Computed values

r²SCAN+U run on Ti₂V(PO₄)₃ (R3̄c) finished: magnetic moment per atom = 0.11 μB per atom
r²SCAN+U run on Ba₄Cu₃TiO₉ (Pm3̄n) finished: magnetic moment per atom = 0.00 μB per atom
r2SCAN meta-GGA run on Mg₁₄NbZn (P6̄m2) finished: magnetic moment per atom = 0.00 μB per atom
r2SCAN meta-GGA run on RaPt2O6 (P-31m) finished: magnetic moment per atom = 0.00 μB per atom
r2SCAN meta-GGA run on Sc₄O₄Se₃ (Amm2) finished: magnetic moment per atom = 0.00 μB per atom
r2SCAN meta-GGA run on V₃Cr₂Mn (P4/mmm) finished: magnetic moment per atom = 0.23 μB per atom
r2SCAN meta-GGA run on LaIr₂Ga₃ (Cmcm) finished: magnetic moment per atom = 0.00 μB per atom
r2SCAN meta-GGA run on LiBa2TiO6 (Fm-3m) (remark: doubtful: two programs disagree under PBEsol) finished: magnetic moment per atom = 0.30 μB per atom
r2SCAN meta-GGA run on Y₂CoPt₄Ga₃ (P4̄m2) finished: magnetic moment per atom = 0.00 μB per atom
r²SCAN+rVV10 run on Cs₂PaUSe₄ (P2/m) finished: magnetic moment per atom = 0.00 μB per atom
r2SCAN meta-GGA run on Ba₆Pt₂Zn (P3̄1m) finished: magnetic moment per atom = 0.01 μB per atom
r2SCAN meta-GGA run on Ba₄PaIr₃O₁₂ (R3̄m) finished: magnetic moment per atom = 0.00 μB per atom
r2SCAN meta-GGA run on ScTiRuFe (F-43m), on the lattice of ScZrRuFe (remark: doubtful) finished: magnetic moment per atom = 0.29 μB per atom
r2SCAN meta-GGA run on Hf5Mn4In (P4/mmm) finished: magnetic moment per atom = 0.00 μB per atom
DFT (PBEsol) run on VPt3 (Pm-3m), +2% uniaxial strain along [111], other dimensions held (remark: doubtful) finished: magnetic moment per atom = 0.31 μB per atom; vs experiment: unstrained VPt3 (Cu3Au type, Pm-3m): saturation moment per atom 0.0253 μB (atomically ordered)
r²SCANh run on CaCd₁₁Zn₄S₁₆ (I4̄2m) finished: magnetic moment per atom = 0.00 μB per atom